Computed values

| compound | space group | theory | result |
|---|---|---|---|
| NbWSi4 | C2/m | LDA | volume of the conventional unit cell 164.3 Å³; number of formula units Z 2 |
| Y3CdAl3Ge2 | P-62m | HSE06 | cell volume V 188.2 Å³; number of atoms in the cell 9 |
| Ag4Pb | R-3m, rhombohedral | BEEF-vdW | cell volume V (hexagonal axes, Z = 3) 324.6 Å³ |
| Cu3MnO6 | Cmmm, orthorhombic | r2SCAN+U | volume of the conventional unit cell (Z = 2) 198.2 Å³ |